Computed values

[DFT-r2SCAN] rhombohedral Rb2MgNp3O12 [R-3m]: net moment = 1.00 μB/formula unit
[r2SCAN+rVV10] C3N3Cl3 [C2/c]: net moment = 0.00 μB/formula unit
[HISS] NaMnO2 [P2/c]: net moment = 0.00 μB/formula unit
[DFT-r2SCAN] Ba2Zn2Ge3 [C2/m]: net moment = 0.00 μB/formula unit
[r2SCAN+rVV10] α-FeF3: net moment = 0.00 μB/formula unit
[r2SCAN+rVV10] HfOs2 [I41/amd]: net moment = 0.00 μB/formula unit
[DFT-r2SCAN] rhombohedral MgNbO3 [R3c]: net moment = 1.0 μB/formula unit
[DFT-r2SCAN] orthorhombic Gd2Ni2Sn [Cmmm]: net moment = 0.00 μB/formula unit
[DFT-r2SCAN] MnCu4Sn [F-43m]: net moment = 0.00 μB/formula unit
[DFT-PBE] rhombohedral SiBO3 [R-3c]: net moment = 0.00 μB/formula unit
[DFT-r2SCAN] orthorhombic VMoCr2Ge [Amm2]: net moment = 0.00 μB/formula unit
[DFT-r2SCAN] triclinic K3P7S19 [P1]: net moment = 0.00 μB/formula unit
[r2SCAN+rVV10] trigonal Pb4AsP3 [P-3]: net moment = 0.00 μB/formula unit
[r2SCAN+U] orthorhombic K2NaFeO3 [Cmme]: net moment = 0.00 μB/formula unit
[r2SCAN+rVV10] orthorhombic InAsSe [Cmc21]: net moment = 0.00 μB/formula unit
[DFT-HSE06] Zr3TiSn4O12 [Pm]: net moment = 0.00 μB/formula unit
[r2SCAN+U+rVV10] Tl3In3CrBr8 [C2/m]: net moment = 0.00 μB/formula unit
[DFT-PBE] rhombohedral Zr2CoAl3 [R-3m]: net moment = 0.00 μB/formula unit
[DFT-r2SCAN] tetragonal Sr2YCu2NbO8 [P4/mmm]: net moment = 0.00 μB/formula unit
[DFT-PBE] tetragonal Cs3Mg2Cl7 [I4/mmm]: net moment = 0.00 μB/formula unit
[r2SCANh] Zn8Ge7SiTe8O48 [P312]: net moment = 0.00 μB/formula unit
[WC] ScIrCoSi [F-43m] (remark: another spin order may be lower): net moment = 1.00 μB/formula unit
[r2SCAN+U] monoclinic Tm2CuFeO6 [P21/c] (remark: 4f moments left out): net moment = 3.0 μB/formula unit
[HSE06+D3] tetragonal GaAlSb2 [I-42d]: net moment = 0.00 μB/formula unit